{"formula": "BaSrMgAsP", "sg": "Cmc21", "xc": "r2SCAN with spin–orbit coupling", "thermoelectric power of the undoped crystal at 600 K with density-of-states scattering [uV/K]": -796, "thermoelectric power of the undoped crystal at 900 K with density-of-states scattering [uV/K]": -591}
{"formula": "CsS3", "sg": "P-1, No. 2", "xc": "r2SCAN with spin–orbit coupling", "thermoelectric power of the undoped crystal at 900 K with density-of-states scattering [uV/K]": -332}
{"formula": "Li2MgPb", "sg": "Fm-3m, No. 225", "xc": "HSE06 with spin–orbit coupling", "thermoelectric power of the undoped crystal at room temperature with density-of-states scattering [uV/K]": 0, "thermoelectric power of the undoped crystal at 600 K with density-of-states scattering [uV/K]": -2, "thermoelectric power of the undoped crystal at 900 K with density-of-states scattering [uV/K]": -5}
{"formula": "Ru2B3", "sg": "P63/mmc, No. 194", "xc": "r2SCAN with spin–orbit coupling", "remark": "The undoped crystal's own electrons and holes change the coefficient by 10 μV/K or more up to 10²¹ per cm³ at 300 K, up to 10²¹ at 600 K and up to 10²¹ at 900 K, and the second set's often at heavier doping and lower temperature too. Those values hang on the overlap, and on giving electrons and holes the same relaxation time. r2SCAN can close a real gap", "thermoelectric power of the undoped crystal at room temperature with density-of-states scattering [uV/K]": 1}
{"formula": "Zr3Sn2S8", "sg": "C2/m, No. 12", "xc": "r2SCAN with spin–orbit coupling", "remark": "The undoped crystal's own electrons and holes change the coefficient by 10 μV/K or more up to 10¹⁸ per cm³ at 600 K and up to 10¹⁹ at 900 K, and the second set's often at heavier doping and lower temperature too. Those values hang on the gap, and on giving electrons and holes the same relaxation time. r2SCAN usually makes a gap too narrow. HSE06 gives these bands a gap of 1.03 eV", "thermoelectric power of the undoped crystal at 600 K with density-of-states scattering [uV/K]": -38, "thermoelectric power of the undoped crystal at 900 K with density-of-states scattering [uV/K]": 49}
{"formula": "RbInTe2", "sg": "I4/mcm, No. 140", "xc": "HSE06 with spin–orbit coupling", "thermoelectric power of the undoped crystal at 900 K with density-of-states scattering [uV/K]": -831}
{"formula": "Ag3InGa2Se6", "sg": "I-4, No. 82", "xc": "HSE06 with spin–orbit coupling", "thermoelectric power of the undoped crystal at 900 K with density-of-states scattering [uV/K]": -671}
{"formula": "SrCa2SbN", "sg": "P4/mmm, No. 123", "xc": "r2SCAN with spin–orbit coupling", "remark": "The undoped crystal's own electrons and holes change the coefficient by 10 μV/K or more up to 10¹⁸ per cm³ at 600 K and up to 10¹⁹ at 900 K, and the second set's often at heavier doping and lower temperature too. Those values hang on the gap, and on giving electrons and holes the same relaxation time. r2SCAN usually makes a gap too narrow. HSE06 gives these bands a gap of 0.87 eV", "thermoelectric power of the undoped crystal at room temperature with density-of-states scattering [uV/K]": 351, "thermoelectric power of the undoped crystal at 600 K with density-of-states scattering [uV/K]": 109, "thermoelectric power of the undoped crystal at 900 K with density-of-states scattering [uV/K]": 24}